Fe(110) on La-ended La2SiO5(010) (X1 oxyorthosilicate structure) by r2SCAN+rVV10 (remark: this method failed a lab check: a work of adhesion's change between two substrates) → work of separation 1.28 J/m², work of adhesion (at most twice the metal's surface energy) 1.28 J/m², contact angle 123 degrees
NaI(100) (Fm-3m) on a Li2CN2(101) (I4/mmm) substrate by r2SCAN+rVV10 → work of separation 0.378 J/m², shortest distance across 2.48 Å, interface dipole 0.612 eV
Fe3Al2Si4(010) (Cmcm) on a Li(100) (Im-3m) substrate by r2SCAN+rVV10 → work of separation 2.27 J/m², shortest distance across 2.41 Å, contact potential 2.08 eV
Mo3Si(100) (Pm-3n) on a Ca4Bi2O(001) (I4/mmm) substrate by r2SCAN+rVV10 (remark: this method failed a lab check: work of separation) → work of separation 1.84 J/m²
NbTe4(100) (P4/mcc) on a WSi2(001) (I4/mmm) substrate by r2SCAN+rVV10 → work of separation 0.93 J/m², shortest distance across 2.55 Å, contact potential 0.06 eV
TiO2(100) (P42/mnm) on a ZnPtF6(11-20) (R-3) substrate by r2SCAN+rVV10 → work of separation 0.81 J/m², shortest distance across 1.90 Å, interface dipole -0.48 eV
Im-3m Li(110) on R-3 Mo3Te4(10-11) by r2SCAN+rVV10 → work of separation 1.78 J/m², shortest distance across 2.55 Å, contact potential -1.74 eV
HgCdTe2(112) (P-4m2) [zincblende (110)] on a GeS(001) (Pnma) substrate by r2SCAN+rVV10 → work of separation 0.21 J/m², shortest distance across 2.78 Å, interface dipole -0.08 eV
P63/mmc Re(10-11) on Pnma TiSi(210), fit 2 by r2SCAN+rVV10 → work of separation 4.75 J/m², shortest distance across 2.39 Å, contact potential 0.689 eV
HoAuSn(110) (F-43m) on a ScPtSb(110) (F-43m) substrate by r2SCAN+rVV10 → work of separation 3.14 J/m², shortest distance across 2.76 Å, interface dipole 0.00382 eV
CsS(010) (Immm) on an IrF3(0001) (R-3c) substrate by r2SCAN+rVV10 → work of separation 1.38 J/m², shortest distance across 2.04 Å, interface dipole -3.27 eV
P-6m2 WN(10-10) on Pnma CaZrO3(010), fit 2 by r2SCAN+rVV10 (remark: this method failed a lab check: work of separation) → work of separation 1.45 J/m²
Tm(0001) (P63/mmc) on a GaN(110) (F-43m) substrate by r2SCAN+rVV10 (remark: this method failed a lab check: work of separation) → work of separation 3.37 J/m²
CaS(100) (Fm-3m) on a Ta3N5(001) (Cmcm) substrate by r2SCAN+rVV10 → work of separation 1.00 J/m², shortest distance across 2.42 Å, interface dipole -0.294 eV
ZnGeN2(100) (Pna21) on a B6As(01-12) (R-3m) substrate by r2SCAN+rVV10 → work of separation 3.69 J/m², shortest distance across 1.55 Å, interface dipole -0.28 eV
I4/mcm Mo5Si3(100) on Fd-3m ZnAl2S4(100) by r2SCAN+rVV10 (remark: this method failed a lab check: work of separation) → work of separation 2.09 J/m²